{"compound": "MgMo2O2(PO4)2", "space_group": "P1, #1", "method": "r²SCAN+U", "elastic constant C45 [GPa]": 18.6, "elastic constant C46 [GPa]": 6.3, "elastic constant C56 [GPa]": 18.9}
{"compound": "Pd5Au2Bi", "space_group": "I4/mmm, #139", "method": "r2SCAN", "elastic constant C11 [GPa]": 191, "elastic constant C12 [GPa]": 128, "elastic constant C13 [GPa]": 144, "elastic constant C33 [GPa]": 182, "elastic constant C44 [GPa]": 54.9, "elastic constant C66 [GPa]": 30.0}
{"compound": "La2MgNi4Ge3", "space_group": "P-4m2", "method": "r2SCAN", "elastic constant C11 [GPa]": 181, "elastic constant C12 [GPa]": 47.7, "elastic constant C13 [GPa]": 93.0, "elastic constant C33 [GPa]": 143, "elastic constant C44 [GPa]": 40.6, "elastic constant C66 [GPa]": 25.8}
{"compound": "Ba2GaBiSb", "space_group": "Pmmn", "method": "r²SCAN+rVV10", "elastic constant C11 [GPa]": 49.6, "elastic constant C12 [GPa]": 25.1, "elastic constant C13 [GPa]": 14.7, "elastic constant C22 [GPa]": 43.0, "elastic constant C23 [GPa]": 21.9, "elastic constant C33 [GPa]": 52.4}
{"compound": "Zr2CoPdZn", "space_group": "P21/m", "method": "r2SCAN", "elastic constant C44 [GPa]": 55.1, "elastic constant C55 [GPa]": 37.2, "elastic constant C66 [GPa]": 45.4, "elastic constant C15 [GPa]": -12.4, "elastic constant C25 [GPa]": 0.9, "elastic constant C35 [GPa]": 16.0}
{"compound": "C15H8ClFO2", "space_group": "P-1", "method": "r²SCAN+rVV10", "elastic constant C11 [GPa]": 29.5, "elastic constant C12 [GPa]": 5.5, "elastic constant C13 [GPa]": 6.7, "elastic constant C22 [GPa]": 23.1, "elastic constant C23 [GPa]": 8.9, "elastic constant C33 [GPa]": 27.0}
{"compound": "C4H9N4Sb", "space_group": "P-1, #2", "method": "r²SCAN+rVV10", "elastic constant C24 [GPa]": -0.1, "elastic constant C25 [GPa]": 0.5, "elastic constant C26 [GPa]": 1.8, "elastic constant C34 [GPa]": 0.2, "elastic constant C35 [GPa]": 2.0, "elastic constant C36 [GPa]": -1.7}
{"compound": "IrBi2", "space_group": "C2/m", "method": "r²SCAN+rVV10", "elastic constant C11 [GPa]": 59.3, "elastic constant C12 [GPa]": 43.3, "elastic constant C13 [GPa]": 27.0, "elastic constant C22 [GPa]": 98.6, "elastic constant C23 [GPa]": 50.5, "elastic constant C33 [GPa]": 115}
{"compound": "Y2Si3", "space_group": "Cmcm, #63", "method": "r2SCAN", "elastic constant C11 [GPa]": 142, "elastic constant C12 [GPa]": 41.4, "elastic constant C13 [GPa]": 67.8, "elastic constant C22 [GPa]": 195, "elastic constant C23 [GPa]": 69.5, "elastic constant C33 [GPa]": 161}
{"compound": "Li2B2S5", "space_group": "Cmcm, #63", "method": "r2SCAN", "elastic constant C44 [GPa]": 7.2, "elastic constant C55 [GPa]": 6.8, "elastic constant C66 [GPa]": 7.3}
{"compound": "ZrFeP", "space_group": "P4/nmm, #129", "method": "r2SCAN", "elastic constant C11 [GPa]": 272, "elastic constant C12 [GPa]": 161, "elastic constant C13 [GPa]": 94.0, "elastic constant C33 [GPa]": 266, "elastic constant C44 [GPa]": 98.6, "elastic constant C66 [GPa]": 165}
{"compound": "Mg3Ag2Au", "space_group": "P4/mmm, #123", "method": "r2SCAN", "elastic constant C11 [GPa]": 99.8, "elastic constant C12 [GPa]": 65.2, "elastic constant C13 [GPa]": 66.6, "elastic constant C33 [GPa]": 95.2, "elastic constant C44 [GPa]": 55.9, "elastic constant C66 [GPa]": 54.9}
{"compound": "Sr2Pt2ZnAl", "space_group": "Ibam, #72", "method": "r2SCAN", "elastic constant C44 [GPa]": 31.2, "elastic constant C55 [GPa]": 32.2, "elastic constant C66 [GPa]": 31.6}
{"compound": "C12H16Cu3N16O2", "space_group": "C2/m, #12", "method": "r²SCAN+rVV10", "elastic constant C44 [GPa]": 28.6, "elastic constant C55 [GPa]": 12.2, "elastic constant C66 [GPa]": 13.0, "elastic constant C15 [GPa]": 7.8, "elastic constant C25 [GPa]": 7.0, "elastic constant C35 [GPa]": 3.3}
{"compound": "potassium tetrafluoropalladate(II) (K2PdF4)", "space_group": "C2/m, #12", "method": "r2SCAN", "elastic constant C11 [GPa]": 43.8, "elastic constant C12 [GPa]": 15.8, "elastic constant C13 [GPa]": 24.3, "elastic constant C22 [GPa]": 74.1, "elastic constant C23 [GPa]": 30.5, "elastic constant C33 [GPa]": 44.9}
{"compound": "wolframite-type scandium orthoniobate", "method": "r2SCAN", "elastic constant C46 [GPa]": -24.8}
{"compound": "FeCoB", "space_group": "Pnma, #62", "method": "r2SCAN", "elastic constant C11 [GPa]": 385, "elastic constant C12 [GPa]": 196, "elastic constant C13 [GPa]": 142, "elastic constant C22 [GPa]": 328, "elastic constant C23 [GPa]": 193, "elastic constant C33 [GPa]": 432}
{"compound": "LaTa3O9", "space_group": "C2/m, #12", "method": "r2SCAN", "elastic constant C46 [GPa]": 4.4}
{"compound": "MgCr2F12", "space_group": "P-1, #2", "method": "r²SCAN+U+rVV10", "elastic constant C45 [GPa]": 3.4, "elastic constant C46 [GPa]": -1.3, "elastic constant C56 [GPa]": -5.4}
{"compound": "BaMn2AsN2", "space_group": "P-1", "method": "r2SCAN", "elastic constant C24 [GPa]": 6.4, "elastic constant C25 [GPa]": 8.4, "elastic constant C26 [GPa]": 16.8, "elastic constant C34 [GPa]": -0.2, "elastic constant C35 [GPa]": 5.7, "elastic constant C36 [GPa]": 4.6}
{"compound": "Y3O3S", "space_group": "R-3", "method": "r2SCAN", "elastic constant C11 [GPa]": 201, "elastic constant C12 [GPa]": 91.8, "elastic constant C13 [GPa]": 65.8, "elastic constant C33 [GPa]": 175, "elastic constant C44 [GPa]": 68.1, "elastic constant C14 [GPa]": 0.2}
{"compound": "Zr4BiSb", "space_group": "I4mm, #107", "method": "r2SCAN", "elastic constant C11 [GPa]": 137, "elastic constant C12 [GPa]": 97.5, "elastic constant C13 [GPa]": 82.2, "elastic constant C33 [GPa]": 179, "elastic constant C44 [GPa]": 10.9, "elastic constant C66 [GPa]": 81.9}
{"compound": "C12H8O14Sr2", "space_group": "P-1, #2", "method": "r²SCAN+rVV10", "elastic constant C44 [GPa]": 43.9, "elastic constant C55 [GPa]": 11.4, "elastic constant C66 [GPa]": 8.4, "elastic constant C14 [GPa]": 1.5, "elastic constant C15 [GPa]": -2.7, "elastic constant C16 [GPa]": 1.1}
{"compound": "CeRh3", "space_group": "Pm-3m, #221", "method": "r2SCAN", "elastic constant C11 [GPa]": 272, "elastic constant C12 [GPa]": 143, "elastic constant C44 [GPa]": 84.4}
{"compound": "AgZnGaS3", "space_group": "Cm, #8", "method": "r2SCAN", "elastic constant C11 [GPa]": 120, "elastic constant C12 [GPa]": 40.5, "elastic constant C13 [GPa]": 56.0, "elastic constant C22 [GPa]": 110, "elastic constant C23 [GPa]": 53.4, "elastic constant C33 [GPa]": 112}
{"compound": "Sn3W(PO4)6", "space_group": "R3", "method": "r2SCAN", "elastic constant C11 [GPa]": 122, "elastic constant C12 [GPa]": 16.6, "elastic constant C13 [GPa]": 42.3, "elastic constant C33 [GPa]": 79.9, "elastic constant C44 [GPa]": 44.5, "elastic constant C14 [GPa]": -7.6}
{"compound": "Y6MgIn", "space_group": "P4/mmm, #123", "method": "r2SCAN", "elastic constant C11 [GPa]": 66.6, "elastic constant C12 [GPa]": 33.8, "elastic constant C13 [GPa]": 29.5, "elastic constant C33 [GPa]": 69.8, "elastic constant C44 [GPa]": 30.0, "elastic constant C66 [GPa]": 32.3}
{"compound": "C12H10B2N2O2", "space_group": "P21/c, #14", "method": "r²SCAN+rVV10", "elastic constant C11 [GPa]": 17.4, "elastic constant C12 [GPa]": 11.3, "elastic constant C13 [GPa]": 11.5, "elastic constant C22 [GPa]": 26.0, "elastic constant C23 [GPa]": 15.8, "elastic constant C33 [GPa]": 24.8}
{"compound": "Sr3ZnRhO6", "space_group": "R-3c", "method": "r2SCAN", "elastic constant C11 [GPa]": 202, "elastic constant C12 [GPa]": 83.9, "elastic constant C13 [GPa]": 64.3, "elastic constant C33 [GPa]": 238, "elastic constant C44 [GPa]": 38.1, "elastic constant C14 [GPa]": -2.8}
{"compound": "MgIrPdZn", "space_group": "Pmmm, #47", "method": "r2SCAN", "elastic constant C44 [GPa]": 57.6, "elastic constant C55 [GPa]": 93.1, "elastic constant C66 [GPa]": 104}
{"compound": "MnCr2Te6", "space_group": "C2/m, #12", "method": "r²SCAN+rVV10", "elastic constant C11 [GPa]": 42.5, "elastic constant C12 [GPa]": 29.3, "elastic constant C13 [GPa]": 25.9, "elastic constant C22 [GPa]": 76.0, "elastic constant C23 [GPa]": 18.6, "elastic constant C33 [GPa]": 74.1}
{"compound": "BaCrSn2F8", "space_group": "P-1, #2", "method": "r²SCAN+U+rVV10", "elastic constant C11 [GPa]": 83.9, "elastic constant C12 [GPa]": 21.2, "elastic constant C13 [GPa]": 16.8, "elastic constant C22 [GPa]": 71.2, "elastic constant C23 [GPa]": 33.9, "elastic constant C33 [GPa]": 84.4}